{"compound": "SrZr(PO₄)₂", "space_group": "#2", "system": "Nb atom occupying a Zr lattice site (Nb_Zr)", "method": "r2SCAN with HSE06 band edges", "FWHM at 300 K of the luminescence from hole capture by a centre of charge 0 [eV]": 0.73}
{"compound": "Mg₅ZnO₆", "space_group": "#12", "system": "Li atom occupying a Zn lattice site (Li_Zn)", "method": "r2SCAN with HSE06 band edges", "remark": "further charges may be stable", "emission bandwidth at 300 K for electron capture by a center of charge 0 [eV]": 0.71}
{"compound": "Ba7Zr(BO3)6", "space_group": "R-3", "system": "N on O's site, site 18f at 0.04 0.15 0.38", "method": "r2SCAN with HSE06 band edges", "emission bandwidth at 300 K for electron capture by a center of charge 0 [eV]": 0.75}
{"compound": "GaTeCl", "space_group": "#58", "system": "Mg atom occupying a Ga lattice site (Mg_Ga)", "method": "r2SCAN+rVV10 with HSE06 band edges", "remark": "further charges may be stable", "emission bandwidth at 300 K for electron capture by a center of charge 0 [eV]": 0.61}
{"compound": "Sc₂S₃ (discandium trisulfide)", "space_group": "#12", "system": "P atom occupying a S lattice site (P_S), crystallographic position 8j, x/a = 0.25, y/b = 0.34, z/c = 0.76", "method": "r2SCAN with HSE06 band edges", "emission bandwidth at 300 K for electron capture by a center of charge 0 [eV]": 0.40}
{"compound": "Mg2CdZnS4", "space_group": "I-42m", "system": "Zn vacancy", "method": "r2SCAN with HSE06 band edges", "remark": "further charges may be stable", "emission bandwidth at 300 K for electron capture by a center of charge -1 [eV]": 0.42}
{"compound": "triclinic La₂W₂O₉", "system": "Cl atom occupying an O lattice site (Cl_O), on the 2i (0.23, 0.82, 0.09) site", "method": "r2SCAN with HSE06 band edges", "remark": "further charges may be stable", "FWHM at 300 K of the luminescence from hole capture by a centre of charge 0 [eV]": 0.62}
{"compound": "clinopyroxene ZnSiO3", "space_group": "C2/c", "system": "Al on Si's site", "method": "r2SCAN with HSE06 band edges", "remark": "further charges may be stable", "emission bandwidth at 300 K for electron capture by a center of charge 0 [eV]": 0.69}
{"compound": "Zn3GaAlSe6", "space_group": "R3", "system": "Mg on Ga's site", "method": "r2SCAN with HSE06 band edges", "remark": "further charges may be stable", "emission bandwidth at 300 K for electron capture by a center of charge 0 [eV]": 0.37}
{"compound": "C (carbon)", "space_group": "#227", "system": "Br substitutional (Br_C)", "method": "hybrid DFT (HSE06)", "FWHM at 300 K of the luminescence from hole capture by a centre of charge 0 [eV]": 0.54}
{"compound": "SrCa(CO₃)₂", "space_group": "#26", "system": "N atom occupying an O lattice site (N_O), crystallographic site 4c, frac. coords. [0.21, 0.49, 0.04]", "method": "r2SCAN with HSE06 band edges", "remark": "further charges may be stable", "emission bandwidth at 300 K for electron capture by a center of charge 0 [eV]": 0.84}
{"compound": "AlVO₄ (aluminium orthovanadate)", "space_group": "#82", "system": "Mo atom occupying a vanadium lattice site (Mo_V)", "method": "r2SCAN with HSE06 band edges", "remark": "further charges may be stable", "FWHM at 300 K of the luminescence from hole capture by a centre of charge 0 [eV]": 0.81}
{"compound": "Bi₂Al₄O₉", "space_group": "#55", "system": "O monovacancy (V_O), Wyckoff position 4g (0.14, 0.07, 0)", "method": "r2SCAN with HSE06 band edges", "remark": "further charges may be stable", "FWHM at 300 K of the luminescence from hole capture by a centre of charge +1 [eV]": 0.64}
{"compound": "MgCd₂Te₃", "space_group": "#9", "system": "Mg monovacancy (V_Mg)", "method": "r2SCAN+rVV10 with HSE06 band edges", "remark": "further charges may be stable", "emission bandwidth at 300 K for electron capture by a center of charge -1 [eV]": 0.29}
{"compound": "Bi2TeS2", "space_group": "R3m", "system": "S on Bi's site, site 3a at 0 0 0", "method": "r2SCAN+rVV10 with HSE06 band edges", "FWHM at 300 K of the luminescence from hole capture by a centre of charge 0 [eV]": 0.32}
{"compound": "C₄H₈Li₂O₈", "space_group": "#2", "system": "F atom occupying an O lattice site (F_O), on the 2i (0.34, 0.23, 0.47) site", "method": "r2SCAN+rVV10 with HSE06 band edges", "FWHM at 300 K of the luminescence from hole capture by a centre of charge 0 [eV]": 1.16}
{"compound": "beta-Al2TiO5", "space_group": "Cmcm", "system": "Co on Ti's site", "method": "r2SCAN with HSE06 band edges", "emission bandwidth at 300 K for electron capture by a center of charge 0 [eV]": 0.72}
{"compound": "zinc-blende GaP", "space_group": "F-43m", "system": "interstitial Ga", "method": "DD-RSH-CAM", "remark": "further charges may be stable", "emission bandwidth at 300 K for electron capture by a center of charge +2 [eV]": 0.19}
{"compound": "2H-carborundum", "system": "C monovacancy (V_C)", "method": "r2SCAN with HSE06 band edges", "FWHM at 300 K of the luminescence from hole capture by a centre of charge +1 [eV]": 0.45}
{"compound": "Lu(SeO₃)F", "space_group": "#11", "system": "F-on-O antisite defect (F_O), crystallographic site 2e, x/a = 0.08, y/b = 0.25, z/c = 0.47", "method": "r2SCAN with HSE06 band edges", "emission bandwidth at 300 K for electron capture by a center of charge +1 [eV]": 0.92}
{"compound": "Ca2ZrO4", "space_group": "Pbam", "system": "Zr on Ca's site", "method": "r2SCAN with HSE06 band edges", "remark": "further charges may be stable", "FWHM at 300 K of the luminescence from hole capture by a centre of charge +1 [eV]": 0.65}
{"compound": "Ba₂SrTeO₆", "space_group": "#148", "system": "K atom occupying a Ba lattice site (K_Ba)", "method": "r2SCAN with HSE06 band edges", "emission bandwidth at 300 K for electron capture by a center of charge 0 [eV]": 0.72}
{"compound": "Mg2Si2As3P", "space_group": "C2", "system": "Si vacancy", "method": "r2SCAN with HSE06 band edges", "remark": "further charges may be stable", "emission bandwidth at 300 K for electron capture by a center of charge +1 [eV]": 0.44}
{"compound": "BaGa(BO₃)F₂", "space_group": "#176", "system": "Er atom occupying a Ba lattice site (Er_Ba)", "method": "r2SCAN with HSE06 band edges", "FWHM at 300 K of the luminescence from hole capture by a centre of charge 0 [eV]": 0.97}
{"compound": "InAlP₂", "space_group": "#122", "system": "P monovacancy (V_P)", "method": "r2SCAN with HSE06 band edges", "remark": "further charges may be stable", "FWHM at 300 K of the luminescence from hole capture by a centre of charge -1 [eV]": 0.37}
{"compound": "KNaTe", "space_group": "#62", "system": "Nd atom occupying a Na lattice site (Nd_Na)", "method": "r2SCAN+rVV10 with HSE06 band edges", "remark": "further charges may be stable", "FWHM at 300 K of the luminescence from hole capture by a centre of charge +1 [eV]": 0.36}